CaZnO2 in Cmcm, #63 by optB88-vdW => unit cell volume (Z = 4) 202.3 Å³
La8CuIn2 in C2/m, #12 by r²SCAN => unit cell volume (Z = 2) 700.5 Å³
HfTaVN in P4/nmm, #129 by r²SCAN => unit cell volume 111.4 Å³, number of atoms in the cell 8
Hg2Zn4S3Se3 in P3m1, #156 by Stillinger-Weber (force field) => unit cell volume 276.4 Å³, number of formula units Z 1
BaPt5 in P6/mmm, #191 by r²SCAN => unit cell volume (Z = 1) 116.2 Å³
Al6WO12 in R-3, #148 by PBEsol => unit cell volume (hexagonal axes) 518.8 Å³, number of formula units Z 3
Pb2SeTe in C2/m by LDA => unit cell volume 471.3 Å³, number of formula units Z 4
calcium orthogermanate (Ca2GeO4) in P2_1/c, #14 by PBE+D3(BJ) => unit cell volume (Z = 4) 403.6 Å³, volume per atom 14.42 Å³
PbCd3S2Se2 in R3m, #160 by PET-OMat-S (machine-learned potential) => unit cell volume (hexagonal axes, Z = 3) 723.2 Å³, volume per atom 30.13 Å³
RbK2LaBr6 in R3, #146 by MACE-MPA-0+D3(BJ) (machine-learned potential) => unit cell volume (hexagonal axes) 1226 Å³, number of atoms in the cell 30, volume per atom 40.86 Å³
CdInGaSe2Te2 in C2, #5 by PET-MAD-S 1.6 (machine-learned potential) => unit cell volume 438.8 Å³, number of atoms in the cell 14
Pb2AlTaO6 in Fm-3m by OFR2 => unit cell volume (40 atoms) 480.6 Å³, volume per atom 12.01 Å³
Cu2HgGeS2Te2 in Fmm2, #42 by PBEsol => unit cell volume 756.3 Å³, number of atoms in the cell 32
GaSiTe in R-3m, #166 by HSE06+D3 => unit cell volume (hexagonal axes) 456.8 Å³, number of atoms in the cell 18
monoclinic rubidium molybdate by r²SCAN+rVV10 => unit cell volume 548.2 Å³, number of atoms in the cell 28
AlSiS in R-3m by rev-vdW-DF2 => unit cell volume (hexagonal axes, 18 atoms) 389.0 Å³